- alpha-Ga2O3 in No. 167: r2SCAN cell volume (hexagonal axes, Z = 6) 290.7 Å³